Formula; Space group; Theory; Result
Ga3SeS2; C2/m; RPBE+D4; volume of the conventional unit cell (Z = 4) 514.3 Å³
B2 TmCd; -; BLYP; volume of the conventional unit cell (2 atoms) 52.66 Å³
Hf2VS2Se4; P3m1; r2SCAN+D3(BJ); "volume of the conventional unit cell 204.4 Å³; number of formula units Z 1"
beta-Nb2C; -; HSE06; "volume of the conventional unit cell 124.3 Å³; number of formula units Z 3; volume per atom 13.81 Å³"
Rb2ZrBr5Cl; I4mm; PBEsol; "volume of the conventional unit cell 585.2 Å³; number of atoms in the cell 18"
NbH; Cccm; r2SCAN; "volume of the conventional unit cell 83.04 Å³; number of atoms in the cell 8; volume per atom 10.38 Å³"
InGaN2; R3m; PET-OMAD-S (machine-learned potential); "volume of the conventional unit cell (hexagonal axes) 161.2 Å³; number of formula units Z 3"
Al2CS; P-4m2; r2SCAN; "volume of the conventional unit cell 60.80 Å³; number of atoms in the cell 4"